Simulation summary

## Ti2Fe3As2 (R3m)
r²SCAN results
conventional cell volume (hexagonal axes, Z = 3): 270.4 Å³

## Sc2Al (P63/mmc)
PBEsol results
unit cell volume (6 atoms): 124.0 Å³
volume per atom: 20.67 Å³